Computed values

When rocksalt tin monoselenide is calculated with HSE06, the total magnetic moment is 0.00 μB/formula unit. When trigonal BrMn$_2$P (P3m1, #156) is calculated with LDA, the total magnetic moment is 0.26 μB/formula unit.